First-principles data

| crystal | space group | theory | result |
|---|---|---|---|
| InGa3Te4 | P3m1 | PBE+D3(BJ) | unit cell volume 249.0 Å³; number of formula units Z 1 |
| Mn2RhAu | Pmmm | r2SCAN | unit cell volume 59.76 Å³; number of formula units Z 1 |
| PtAlSi | F-43m | r2SCAN | unit cell volume (12 atoms) 195.0 Å³ |
| In2Ga3P2As3 | Imm2 | PBE | unit cell volume (20 atoms) 495.6 Å³ |